* Cs2RbTaTe4 (I-42m): r2SCAN+rVV10 mean Bader basin volume (Cs) 41.1 Å³, mean Bader basin volume (Rb) 31.9 Å³, mean Bader basin volume (Ta) 19.2 Å³, mean Bader basin volume (Te) 56.7 Å³
* La₃PtSe₂ (Immm): r2SCAN+rVV10 mean Bader basin volume (La) 22.8 Å³, mean Bader basin volume (Pt) 35.4 Å³, mean Bader basin volume (Se) 33.2 Å³
* UAsTe (I4/mmm): r²SCAN mean Bader basin volume (U) 21.2 Å³, mean Bader basin volume (As) 23.4 Å³, mean Bader basin volume (Te) 33.5 Å³
* ThV₂O₆(SeO₃) (Pbcm): r²SCAN mean Bader basin volume (Th) 16.9 Å³, mean Bader basin volume (V) 7.1 Å³, mean Bader basin volume (Se) 12.9 Å³, mean Bader basin volume (O) 14.9 Å³
* Mg₂Rh₂AgZn₅ (P4/mbm): r²SCAN mean Bader basin volume (Mg) 6.3 Å³, mean Bader basin volume (Rh) 23.2 Å³, mean Bader basin volume (Ag) 20.1 Å³, mean Bader basin volume (Zn) 15.9 Å³
* C₇H₁₅N₃O₆ (P1): r2SCAN+rVV10 mean Bader basin volume (C) 6.2 Å³, mean Bader basin volume (H) 3.6 Å³, mean Bader basin volume (O) 17.1 Å³, mean Bader basin volume (N) 14.7 Å³
* Co₂RuInC (P4/mmm): r²SCAN mean Bader basin volume (Co) 11.0 Å³, mean Bader basin volume (Ru) 15.2 Å³, mean Bader basin volume (In) 15.1 Å³, mean Bader basin volume (C) 8.2 Å³
* CaCl2·2H2O (Pbcn): r2SCAN+rVV10 mean Bader basin volume (Ca) 12.8 Å³, mean Bader basin volume (O) 19.9 Å³, mean Bader basin volume (H) 2.1 Å³, mean Bader basin volume (Cl) 32.7 Å³